{"formula": "trigonal Cd6Se5S", "sg": "P31m", "xc": "r²SCAN", "cell volume V [Å³]": 339.1, "number of formula units Z": 1}
{"formula": "triclinic K4CuO4", "sg": "P-1", "xc": "r²SCAN", "cell volume V [Å³]": 322.0, "number of atoms in the cell": 18}
{"formula": "rhombohedral KIO3", "sg": "R3", "xc": "r²SCAN", "cell volume V (hexagonal axes) [Å³]": 1067, "number of formula units Z": 12}
{"formula": "tetragonal AgGaSi5", "sg": "P4/mmm", "xc": "r²SCAN", "cell volume V [Å³]": 117.5, "number of atoms in the cell": 7}
{"formula": "orthorhombic VCo2", "sg": "Immm", "xc": "r²SCAN", "remark": "doubtful", "cell volume V [Å³]": 68.61, "number of atoms in the cell": 6, "volume per atom [Å³]": 11.44}
{"formula": "trigonal Ca2AcPBr4", "sg": "P3m1", "xc": "r²SCAN", "cell volume V [Å³]": 272.2, "number of atoms in the cell": 8}
{"formula": "orthorhombic Zn2Ti2SnO7", "sg": "Cmcm", "xc": "r²SCAN", "cell volume V [Å³]": 653.3, "number of atoms in the cell": 48, "volume per atom [Å³]": 13.61}
{"formula": "monoclinic AuBO3", "sg": "C2/c", "xc": "r2SCAN+rVV10", "cell volume V [Å³]": 231.2, "number of atoms in the cell": 20}
{"formula": "orthorhombic Ag5AuSn2", "sg": "Pmm2", "xc": "PET-OMat-S (machine-learned potential)", "cell volume V [Å³]": 155.5, "number of atoms in the cell": 8}
{"formula": "orthorhombic Ba4ZnSi3", "sg": "Amm2", "xc": "r²SCAN", "cell volume V (16 atoms) [Å³]": 524.8}
{"formula": "Pt6GeSn", "sg": "P4/mmm", "xc": "PET-OMat-S (machine-learned potential)", "cell volume V [Å³]": 129.3, "number of atoms in the cell": 8}
{"formula": "tetragonal TiNbO4", "sg": "I-4m2", "xc": "PBEsol", "cell volume V [Å³]": 145.6, "number of formula units Z": 2}
{"formula": "monoclinic Ag2Cu3NiSn2", "sg": "Pm", "xc": "PBEsol", "cell volume V (8 atoms) [Å³]": 120.2}
{"formula": "cubic AgAuZn2", "sg": "Fm-3m", "xc": "r²SCAN", "cell volume V [Å³]": 248.5, "number of formula units Z": 4}
{"formula": "trigonal ordered Fr2KI0.5Cl2.5", "sg": "P-3m1", "xc": "PET-MAD-S 1.6 (machine-learned potential)", "cell volume V (12 atoms) [Å³]": 505.3, "volume per atom [Å³]": 42.11}
{"formula": "orthorhombic NbMoN", "sg": "Pmn2_1", "xc": "r2SCAN+SOC", "cell volume V [Å³]": 76.59, "number of formula units Z": 2}
{"formula": "orthorhombic NbO2Br", "sg": "Pnma", "xc": "r2SCAN+D4", "cell volume V (Z = 4) [Å³]": 280.8, "volume per atom [Å³]": 17.55}
{"formula": "hexagonal ScBN2", "sg": "P-6m2", "xc": "LDA", "cell volume V [Å³]": 41.63, "number of formula units Z": 1}
{"formula": "Mn6VSi11O30", "sg": "P-1", "xc": "r2SCAN+U", "cell volume V [Å³]": 473.8, "number of formula units Z": 1}
{"formula": "tetragonal MgCdRh8Zn4Si2", "sg": "I4/mmm", "xc": "r2SCAN+D3(BJ)-ATM+SOC", "cell volume V [Å³]": 430.9, "number of formula units Z": 2, "volume per atom [Å³]": 13.46}
{"formula": "trigonal MgCdZnS3", "sg": "P3m1", "xc": "PET-MAD-S 1.6 (machine-learned potential)", "cell volume V [Å³]": 108.2, "number of formula units Z": 1}
{"formula": "rhombohedral NaLiCl2", "sg": "R-3m", "xc": "PET-OMat-S (machine-learned potential)", "cell volume V (hexagonal axes) [Å³]": 239.8, "number of formula units Z": 3}
{"formula": "trigonal ordered Sn0.25Si0.75", "sg": "P3m1", "xc": "GFN1-xTB (tight binding)", "cell volume V [Å³]": 194.9, "number of atoms in the cell": 8, "volume per atom [Å³]": 24.36}
{"formula": "CuMnBr5", "sg": "C2/c", "xc": "r2SCAN+U+rVV10", "cell volume V (Z = 4) [Å³]": 753.2}
{"formula": "monoclinic VCu4", "sg": "C2/m", "xc": "PBEsol", "remark": "not the ground state", "cell volume V (10 atoms) [Å³]": 117.8}
{"formula": "NaYBe2F8", "sg": "I-4", "xc": "HSE06", "cell volume V [Å³]": 256.6, "number of formula units Z": 2}
{"formula": "rhombohedral CeMgPN", "sg": "R-3m", "xc": "r²SCAN", "cell volume V (hexagonal axes, Z = 6) [Å³]": 443.5, "volume per atom [Å³]": 18.48}
{"formula": "KRb2Au3Sb2", "sg": "R-3m", "xc": "PET-MAD-S 1.6 (machine-learned potential)", "cell volume V (hexagonal axes, Z = 3) [Å³]": 784.6}
{"formula": "cubic Zr3SnO8", "sg": "P-43m", "xc": "PBEsol", "cell volume V (12 atoms) [Å³]": 132.5}
{"formula": "tetragonal Cs2RbAuF6", "sg": "I4/mmm", "xc": "r2SCAN+rVV10", "cell volume V [Å³]": 427.6, "number of atoms in the cell": 20, "volume per atom [Å³]": 21.38}
{"formula": "tetragonal MgBeSi2As4", "sg": "I-4", "xc": "r²SCAN", "cell volume V [Å³]": 338.4, "number of formula units Z": 2}
{"formula": "tetragonal LuCo2Ni", "sg": "P4/mmm", "xc": "PBEsol", "cell volume V (Z = 1) [Å³]": 52.93}